DFT results

When AuGaPAs (R3m) is calculated with PET-OMAD-S (machine-learned potential), the cell volume V (hexagonal axes) is 258.4 Å³ and the number of atoms in the cell is 12. We ran r²SCAN on Sr3Sb2O6 (#2) and found that its cell volume V is 591.4 Å³, its number of atoms in the cell is 33 and its volume per atom is 17.92 Å³. When ordered AlP0.25Sb0.75 (#160) is calculated with PET-OMAD-S (machine-learned potential), the cell volume V (hexagonal axes) is 642.0 Å³, the number of atoms in the cell is 24 and the volume per atom is 26.75 Å³. When MoOS (#129) is calculated with LDA, the cell volume V (6 atoms) is 78.96 Å³ and the volume per atom is 13.16 Å³. When corundum-type In2O3 is calculated with PET-MAD-S 1.6+D3(BJ) (machine-learned potential), the cell volume V (hexagonal axes, Z = 6) is 379.1 Å³. We ran r2SCAN+rVV10 on ordered Ta0.5Nb0.5 (#227) and found that its cell volume V is 286.6 Å³ and its number of atoms in the cell is 16. When MgZr4Cu (#123) is calculated with PET-OMat-S (machine-learned potential), the cell volume V (Z = 1) is 128.1 Å³ and the volume per atom is 21.35 Å³. When Ca3ScCrO6 (R-3c) is calculated with PBE+U, the cell volume V (hexagonal axes, 66 atoms) is 815.8 Å³. When K3Ce3InSe8 (#166) is calculated with r2SCAN+rVV10, the cell volume V (hexagonal axes, Z = 3) is 1422 Å³. When TaNb6PdSe (#129) is calculated with rev-vdW-DF2, the cell volume V (Z = 2) is 322.2 Å³ and the volume per atom is 17.90 Å³. When InP (#36) is calculated with AM05, the cell volume V is 207.6 Å³ and the number of formula units Z is 4. When ordered Ga0.75Al0.25P (#8) is calculated with LDA, the cell volume V is 314.9 Å³, the number of atoms in the cell is 16 and the volume per atom is 19.68 Å³. We ran r²SCAN on tetragonal Ba2MgSi2O7 and found that its cell volume V (24 atoms) is 365.5 Å³. When ZnMoO4 (I-4) is calculated with r²SCAN, the cell volume V (Z = 2) is 298.6 Å³. When Ba3Sc4O9 (#163) is calculated with HSE, the cell volume V is 458.6 Å³, the number of atoms in the cell is 32 and the volume per atom is 14.33 Å³. We ran PBE+SOC on K2HgO2 (I4/mmm) and found that its cell volume V is 211.3 Å³ and its number of atoms in the cell is 10. When HfTaTiSi6 (P2) is calculated with r2SCAN+D3(BJ), the cell volume V (Z = 1) is 130.8 Å³. When MgNb3 (#221) is calculated with GGA-PBEsol, the cell volume V (4 atoms) is 71.19 Å³. We ran r2SCAN+rVV10 on BiInTe3 (P21/m) and found that its cell volume V is 332.5 Å³, its number of formula units Z is 2 and its volume per atom is 33.25 Å³. We ran GGA-PBE on Li4SbNbO6 (#5) and found that its cell volume V (Z = 2) is 261.0 Å³ and its volume per atom is 10.87 Å³. We ran r2SCAN+U on Cs3NiO2(CO3) (#2) and found that its cell volume V (20 atoms) is 439.8 Å³. We ran r2SCAN+rVV10 on Ba6BiSe2Br3 (#12) and found that its cell volume V is 902.4 Å³ and its number of formula units Z is 2. We ran GGA-PBEsol on MgCdSc4O8 (F-43m) and found that its cell volume V is 696.0 Å³ and its number of atoms in the cell is 56. We ran r²SCAN on Mg4Sn3 (#71) and found that its cell volume V is 325.5 Å³, its number of formula units Z is 2 and its volume per atom is 23.25 Å³. When Tl2LiAgBr2Cl2 (#25) is calculated with HSE, the cell volume V (8 atoms) is 235.2 Å³ and the volume per atom is 29.40 Å³. We ran r²SCAN on ordered ScAl0.25In0.75O3 (#2) and found that its cell volume V (20 atoms) is 225.3 Å³. When clinopyroxene CaCoSi2O6 is calculated with PBE+U, the cell volume V is 462.0 Å³, the number of formula units Z is 4 and the volume per atom is 11.55 Å³. We ran PET-OMAD-S (machine-learned potential) on NaCl-type SnSe and found that its cell volume V (Z = 4) is 210.2 Å³. We ran PET-MAD-S 1.6 (machine-learned potential) on Ga3Sb2As (P3m1) and found that its cell volume V (Z = 1) is 161.2 Å³. When Ca4Ni4Ge3 (#63) is calculated with r²SCAN, the cell volume V is 843.9 Å³ and the number of formula units Z is 4. When TiC (P63/mmc) is calculated with r²SCAN, the cell volume V is 83.60 Å³ and the number of atoms in the cell is 8. We ran GGA-PBEsol on Ir5Co3Al8 (#47) and found that its cell volume V (16 atoms) is 202.1 Å³.